Simulation summary

1. CuReO4 [P-1]: r2SCAN+U+rVV10 unit-cell volume (Z = 2) 156.1 Å³, volume per atom 13.01 Å³
2. Hf3ZrMn8 [P3m1]: DFT (PBEsol) cell volume V 163.0 Å³, number of atoms in the cell 12
3. tetrapalladium sulfide [P-421c]: DFT (PBE) unit-cell volume (10 atoms) 151.9 Å³
4. YPt2In [P63/mmc]: r2SCAN meta-GGA cell volume 161.6 Å³, number of atoms in the cell 8